First-principles data

## ZnRu$_2$V in P4/mmm, no. 123
DFT (PBEsol) results
unit cell volume (4 atoms): 52.55 Å³

## MoAl$_2$ in Fm-3m, no. 225
DFT (PBE) results
cell volume V (12 atoms): 225.5 Å³
volume per atom: 18.80 Å³

## NbNi6Si in P-6m2
DFT (PBEsol) results
cell volume: 89.36 Å³
number of formula units Z: 1

## Rh$_4$Co$_3$FeAs$_8$ in Cm, no. 8
PET-OMat-S (machine-learned potential) results
volume of the unit cell (32 atoms): 473.3 Å³

## Ru$_4$CdPb$_3$O$_{14}$ in R-3m, no. 166
r2SCAN meta-GGA results
unit cell volume (hexagonal axes, Z = 3): 813.1 Å³

## ZrInTe in P4/nmm, no. 129
r²SCAN+rVV10 results
cell volume (Z = 2): 144.0 Å³

## BiRuO$_4$ in Cmcm, no. 63
SevenNet-0 (machine-learned potential) results
unit cell volume: 324.8 Å³
number of atoms in the cell: 24
volume per atom: 13.54 Å³

## B3AsP2 in R3m
r2SCAN meta-GGA results
unit cell volume (hexagonal axes, 18 atoms): 221.9 Å³
volume per atom: 12.33 Å³

## 1T-TaS$_2$
r²SCAN+rVV10 results
unit cell volume: 58.38 Å³
number of atoms in the cell: 3

## CsKWO4 in C2/m
r2SCAN meta-GGA results
volume of the unit cell (Z = 4): 589.1 Å³
volume per atom: 21.04 Å³

## FeS in P63/mmc
PET-OMat-S (machine-learned potential) results
cell volume V (Z = 2): 48.91 Å³
volume per atom: 12.23 Å³

## VCoO$_4$ in Cmmm, no. 65
MACE-MPA-0 (machine-learned potential) results
unit cell volume: 123.5 Å³
number of formula units Z: 2

## AlCo$_3$Fe$_2$ in P-3m1, no. 164
r2SCAN meta-GGA results
volume of the conventional unit cell (6 atoms): 68.40 Å³
volume per atom: 11.40 Å³

## MgRbAs in P2$_1$3, no. 198
r2SCAN meta-GGA results
volume of the conventional unit cell (Z = 4): 376.7 Å³
volume per atom: 31.39 Å³

## Al$_3$P$_2$As in P3m1, no. 156
r2SCAN meta-GGA results
volume of the conventional unit cell: 127.8 Å³
number of atoms in the cell: 6

## Mo5Ge3 in P63/mcm
optB88-vdW results
unit cell volume (16 atoms): 247.8 Å³

## C16H11BrCl2O2 in P-1
r²SCAN+rVV10 results
unit cell volume: 724.5 Å³
number of atoms in the cell: 64
volume per atom: 11.32 Å³

## Ga2GeS in I-42d
HSE06 hybrid DFT results
volume of the unit cell (Z = 4): 356.6 Å³

## CoW in P4/mmm, no. 123
r2SCAN meta-GGA results
conventional cell volume (Z = 1): 25.75 Å³

## Cu3Ni3SeS5 in P3m1
DFT (PBEsol) results
conventional cell volume: 188.4 Å³
number of formula units Z: 1

## Y$_2$Bi$_{12}$O$_{26}$Te$_5$Se$_2$ in Fmm2, no. 42
r²SCAN+rVV10 results
conventional cell volume: 3188 Å³
number of formula units Z: 4
volume per atom: 16.96 Å³

## In$_4$AsN$_3$ in P-43m, no. 215
SevenNet-l3i5 (machine-learned potential) results
cell volume: 149.8 Å³
number of formula units Z: 1
volume per atom: 18.73 Å³

## TiSnPb$_2$O$_6$ in P4mm, no. 99
DFT (PBEsol) results
cell volume: 130.3 Å³
number of formula units Z: 1

## GaVF$_6$ in R-3, no. 148
HSE12s results
volume of the unit cell (hexagonal axes, 24 atoms): 305.9 Å³
volume per atom: 12.74 Å³

## CAsO$_3$ in R-3m, no. 166
rVV10 results
unit cell volume (hexagonal axes): 352.7 Å³
number of formula units Z: 6

## La2CdGe in Amm2
DFT (PBE) results
unit cell volume: 236.7 Å³
number of atoms in the cell: 8

## PdTa$_2$Se$_4$S$_2$ in C2/m, no. 12
r²SCAN+rVV10 results
unit cell volume: 387.7 Å³
number of formula units Z: 2

## NbGe3 in I4/mmm
DFT (PBEsol) results
volume of the conventional unit cell: 134.3 Å³
number of formula units Z: 2

## Rh$_2$ScYbTe$_2$ in P-4m2, no. 115
SCAN+rVV10 results
cell volume V (6 atoms): 125.0 Å³

## AlSbO4 in P2/c
r2SCAN meta-GGA results
unit cell volume: 119.9 Å³
number of formula units Z: 2
volume per atom: 9.993 Å³

## InB5N2Sb4 in P3m1
r2SCAN meta-GGA results
unit cell volume: 193.8 Å³
number of atoms in the cell: 12

## Co$_2$AsS$_3$ in P2$_1$, no. 4
r2SCAN meta-GGA results
volume of the unit cell: 170.6 Å³
number of atoms in the cell: 12
volume per atom: 14.22 Å³